Calculated properties

## Ga2Co3Y [P6/mmm, hexagonal]
r2SCAN results
mean on site force constant (Y): 99 N/m
mean on site force constant (Co): 126 N/m
mean on site force constant (Ga): 130 N/m

## Ba3Ga3TaSi2O14 [P321]
r2SCAN results
mean on site force constant (Ba): 108 N/m
mean on site force constant (Ga): 359 N/m
mean on site force constant (Ta): 485 N/m
mean on site force constant (Si): 732 N/m
mean on site force constant (O): 263 N/m

## brownmillerite-type Fe2Sr2O5 [Ima2, orthorhombic]
r2SCAN+U results
mean on site force constant (Sr): 131 N/m
mean on site force constant (Fe): 280 N/m
mean on site force constant (O): 165 N/m

## C15 Cr2Nb
r2SCAN results
mean on site force constant (Nb): 176 N/m
mean on site force constant (Cr): 181 N/m

## hcp hafnium metal [P63/mmc, hexagonal]
r2SCAN results
mean on site force constant (Hf): 129 N/m

## Ni3P2Se8 [P-3m1, trigonal]
r2SCAN+rVV10 results
mean on site force constant (Ni): 164 N/m
mean on site force constant (P): 275 N/m
mean on site force constant (Se): 140 N/m

## palladium diphosphide [Pa-3, cubic]
r2SCAN results
mean on site force constant (Pd): 259 N/m
mean on site force constant (P): 221 N/m

## GaCaSrGeN [P21/m, monoclinic]
r2SCAN results
mean on site force constant (Sr): 75 N/m
mean on site force constant (Ca): 94 N/m
mean on site force constant (Ga): 186 N/m
mean on site force constant (Ge): 110 N/m
mean on site force constant (N): 149 N/m

## beta-lithium metatitanate
r2SCAN results
mean on site force constant (Li): 55 N/m
mean on site force constant (Ti): 363 N/m
mean on site force constant (O): 205 N/m

## Bi2FeO7Se2Cl3 [P21/m, monoclinic]
r2SCAN+U+rVV10 results
mean on site force constant (Bi): 135 N/m
mean on site force constant (Fe): 237 N/m
mean on site force constant (Se): 502 N/m
mean on site force constant (Cl): 58 N/m
mean on site force constant (O): 205 N/m

## manganese orthoarsenate [P21/c, monoclinic]
r2SCAN+U results
mean on site force constant (Mn): 136 N/m
mean on site force constant (As): 781 N/m
mean on site force constant (O): 252 N/m

## CdGa2Cl8 [C2/m]
r2SCAN+rVV10 results
mean on site force constant (Cd): 90 N/m
mean on site force constant (Ga): 236 N/m
mean on site force constant (Cl): 93 N/m

## RhPTe [Pbca, orthorhombic]
r2SCAN results
mean on site force constant (Rh): 242 N/m
mean on site force constant (P): 205 N/m
mean on site force constant (Te): 190 N/m

## ZnAg6F8 [R-3, rhombohedral]
r2SCAN results
mean on site force constant (Ag): 61 N/m
mean on site force constant (Zn): 173 N/m
mean on site force constant (F): 65 N/m

## VSrHO2 [P4/mmm, tetragonal]
r2SCAN results
mean on site force constant (Sr): 105 N/m
mean on site force constant (V): 292 N/m
mean on site force constant (O): 177 N/m
mean on site force constant (H): 77 N/m

## MoY2O6 [C2/c, monoclinic]
r2SCAN results
mean on site force constant (Y): 214 N/m
mean on site force constant (Mo): 791 N/m
mean on site force constant (O): 221 N/m